First-principles data

We ran r2SCAN+rVV10 with HSE06 band edges on YB6(110) [Pm-3m] on top of LiF(100) [Fm-3m] (remark: this method failed a lab check: a barrier's change between two metals on one substrate) and found that its n-type Schottky barrier height is 5.23 eV and its p-type Schottky barrier height is 6.62 eV.

We ran r²SCAN on BaAl5 (space group P6/mmm) and found that its interband ε2 at 3 eV is 13 and its interband ε2 at 5 eV is 3.2.

We ran r2SCAN+rVV10 on Ca3BiBr3 (space group Pm-3m) and found that its energy above hull (E_hull) is 19 meV per atom, its cohesion energy is 3.81 eV atom⁻¹, its calculated density is 4.14 g/cm³ and its formation energy per atom including spin-orbit coupling is -1.849 eV atom⁻¹.

When a-Si-Se (50 at.% Se, balance Si) is calculated with r2SCAN+rVV10 (remark: a learned potential made the glass; this method failed its lab check; its conductivities tend to be low), the vibrational thermal conductivity at 600 K in the Allen–Feldman model is 0.218 W/mK.

We ran HSE on K3OsNb2O6(BO3)2 (space group Ima2) and found that its calculated VBM–CBM gap is 2.02 eV.

We ran r²SCAN on BaNi2Ir (space group R3m) and found that its plasma frequency ωp is 2.43 eV, its rms electron group velocity at EF is 2.12 ×10⁵ m/s, its ρλ is 33.2 ×10⁻¹⁶ Ω m², its plasma frequency along the direction where it is lowest is 1.09 eV, its ωp,max is 2.88 eV and its resistivity–mean free path product along the best axis is 23.3 ×10⁻¹⁶ Ω m².

We ran r2SCAN+rVV10 on Sc6Se2S (space group P-31m) and found that its cell volume per atom is 21.8 A^3/atom.

When C8H20N2O9 (space group C2/c) is calculated with r2SCAN+rVV10, the occupation n_2p per N atom is 4.0 and the occupied N 2p band center relative to the valence band maximum is -6.69 eV.